First-principles data

SnS2 (space group R-3m) by r2SCAN+rVV10 -> one-dimensional rms displacement of Sn atoms at 298 K 0.106 Å, one-dimensional rms displacement of S atoms at 298 K 0.105 Å
AgBi(SeO4)2 (space group I-4) by r2SCAN shifted to the HSE06 gap + SOC -> photon energy at which the direct absorption coefficient reaches 1 μm⁻¹ 3.03 eV, computed E_onset − E_g 0.07 eV, photon energy at which the direct absorption coefficient reaches 10 μm⁻¹ 3.70 eV, optical absorption coefficient for vertical transitions at a wavelength of 589 nm 0.00 per μm, ideal PCE at 0.5 μm absorber thickness (direct transitions only) 4.1 %